First-principles data

formula  space group  system  functional  remark  result
barium pentatitanate (BaTi5O11)  P21/c  titanium vacancy defect (v_Ti), reduced coordinates (0.49, 0.17, 0.07), position 4e  HSE06  -  (0/+2) level relative to the valence band maximum 1.15 eV; (0/+2) level's depth below the conduction band minimum 3.21 eV; (−1/0) level relative to the valence band maximum 1.56 eV; (−1/0) level's depth below the conduction band minimum 2.80 eV
Cu2HfTe2S  C2/m  Hf on Cu's site, site 4i at 0.05 0 0.14  r2SCAN with HSE06 band edges  further charges may be stable  number of unpaired electrons (q = +2) 1
CoAgCsCl4  P21/m  -  r2SCAN+U+rVV10  -  energy above the hull (EAH) 42 meV per atom; theoretical density 3.87 g/cm3
HfSrP2O8  P-3m1  -  PBEsol  -  lowest optical phonon frequency at Γ (imaginary shown as negative) -52.01 cm-1; average high-frequency dielectric constant 3.113; long-wavelength index of refraction (isotropic average) 1.764; birefringence Δn (n_e − n_o) 0.000
chalcopyrite magnesium silicon arsenide  -  -  r2SCAN  -  conduction-band effective mass 0.35 mₑ
PdCa2Ge3  P6/mmm  (10-10) surface plane, terminated by 2 Ca, with PdGe beneath and, on the other side, PdGe-terminated, with 2 Ge beneath  r2SCAN  -  mean surface energy γ 1.31 J m⁻²; azimuthally averaged mean surface stress (tensile > 0) 0.4 N/m
C16H12I2N4  P21/c  -  r2SCAN+rVV10  -  electron density-of-states effective mass 13 mₑ; N_c at 300 K 1.1e+21 per cm³; CB1–CB2 separation 0.00 eV; effective hole mass 2.3 mₑ; valence band DOS mass 5.9 mₑ; effective density of states in the valence band at 300 K 3.6e+20 per cm³
MgLa3N  Pm-3m  -  r2SCAN+rVV10  -  mean atomic volume 28 Å^3/atom
Ni2ScB2  I4/mmm  -  r2SCAN  -  Sc 3d partial density of states at the Fermi level per eV per Sc atom 0.68; Ni 3d partial density of states at the Fermi level per eV per Ni atom 0.68; B 2p partial density of states at the Fermi level per eV per B atom 0.39
TlRh2CaSi  I4mm  at 5 GPa  OFR2  -  mean atomic volume 18 Å^3/atom
silver tetrachloroaluminate (AgAlCl4)  I-4  -  r2SCAN  -  formation energy -1.4 eV/atom
Pd3Sr5  I4/mcm  -  r2SCAN  -  electron population outside the atomic regions per formula unit 0.07
IrGaO4  I41md  (101) surface plane, Ga-terminated, with O beneath  r2SCAN  -  workfunction 4.2 eV
Sm3SbO7  Cmcm  -  r2SCAN  -  mean atomic volume 14 Å^3/atom
ordered Cd0.25Hg0.75S  P-43m  -  r2SCAN  -  theoretical density 6.729 g/cm3; mean nearest-neighbor separation 2.557 angstrom; cell parameter a 5.924 angstrom; mean nearest-neighbour (NN) distance of sulfur for a coordination number of 4 2.565 angstrom
Pt6MnNb  P4/mmm  -  r2SCAN + spin-orbit coupling  -  spin magnetization 0.47 T